Formula	Symmetry	Functional	Formation energy [eV atom⁻¹]
MgCoAl4	Pmma	DFT (r2SCAN)	-0.2